r2SCAN+U run on monoclinic Sr₂CrSbO₆ in P2₁/c finished: formation energy per atom = -2.62 eV atom⁻¹
r2SCAN+rVV10 run on hexagonal Ga₄Sb₃As in P6₃mc finished: formation energy per atom = -0.23 eV atom⁻¹
r2SCAN meta-GGA run on orthorhombic SrRuIn₄ in Pmma finished: formation energy per atom = -0.35 eV atom⁻¹
rVV10 run on monoclinic RbPb₂Cl₅ in P2₁/c finished: formation energy per atom = -1.61 eV atom⁻¹
r2SCAN+rVV10 run on monoclinic Tl₃BiSc₂Te₆ in C2/m finished: formation energy per atom = -0.83 eV atom⁻¹
r2SCAN meta-GGA run on Pd4AuZn3 in P4/mmm finished: formation energy per atom = -0.50 eV atom⁻¹
r2SCAN+SOC run on tetragonal CuZn₂Ga in P4/mmm finished: formation energy per atom = 0.02 eV atom⁻¹
r2SCAN meta-GGA run on orthorhombic Re₅Si in Cmmm finished: formation energy per atom = 0.14 eV atom⁻¹
r2SCAN meta-GGA run on orthorhombic Ag₇Al₃ in Amm2 finished: formation energy per atom = -0.04 eV atom⁻¹
r2SCAN+rVV10 run on rhombohedral Ag₃F₄ in R3̄m finished: formation energy per atom = -1.16 eV atom⁻¹
r2SCAN meta-GGA run on Ta4Nb3Mn in P4/mmm finished: formation energy per atom = 0.02 eV atom⁻¹
r2SCAN meta-GGA run on MoPd5 in P-62m finished: formation energy per atom = -0.04 eV atom⁻¹
r2SCAN+U run on monoclinic Fe₂F₅·2H₂O in C2/c finished: formation energy per atom = -1.91 eV atom⁻¹
DFT (PBEsol) run on monoclinic CuAu₄Sn in C2/m finished: formation energy per atom = -0.05 eV atom⁻¹
r2SCAN+rVV10 run on monoclinic In₆I₃BrCl₂ in C2/m finished: formation energy per atom = -0.67 eV atom⁻¹
r2SCAN+rVV10 run on PdPt3Se8 in R-3m finished: formation energy per atom = -0.40 eV atom⁻¹
r2SCAN meta-GGA run on monoclinic Y₆Cu₂N in P2₁/c finished: formation energy per atom = -0.52 eV atom⁻¹
r2SCAN+rVV10 run on orthorhombic Mg₃Ni₂Ga₉ in Immm finished: formation energy per atom = -0.20 eV atom⁻¹
HSE06 hybrid DFT run on Y4BiP2Se in P2/m finished: formation energy per atom = -1.74 eV atom⁻¹
r2SCAN+rVV10 run on BiCdO2Cl in P21/m finished: formation energy per atom = -1.44 eV atom⁻¹
WC run on monoclinic CsKMgPb in P2₁/m finished: formation energy per atom = -0.22 eV atom⁻¹
r2SCAN+SOC run on tetragonal ZrMo₅Ge₂ in P4̄m2 finished: formation energy per atom = -0.21 eV atom⁻¹
r2SCAN+U run on orthorhombic Ba₂CrF₆ in Cmce finished: formation energy per atom = -3.71 eV atom⁻¹
PET-OMAD-S (machine-learned potential) run on rhombohedral Hg₅S₃Te₂ in R3m finished: formation energy per atom = -0.13 eV atom⁻¹